Calculated properties

According to DFT (r2SCAN), AuC4Rh5 [P21/m, no. 11] has a formation energy of 0.12 eV per atom.
At the DFT (r2SCAN) level, NiPdRh2 [P4/mmm, no. 123] shows a log moment slope with log volume of 1.89 and a hydrostatic bulk modulus of 215 GPa.
According to DFT (r2SCAN), PPdTi [Pnma, no. 62] has a mean field temperature of 235 K, a Curie Weiss temperature of 235 K and a magnon bandwidth of 270 meV.
According to r2SCAN+rVV10, Br5Cs2IRe [I4mm, no. 107] has an energy above hull of 7 meV/atom, a cohesive energy of 3.25 eV/atom, a density of 5.16 g/cm³ and a formation energy with spin-orbit coupling of -1.195 eV/atom.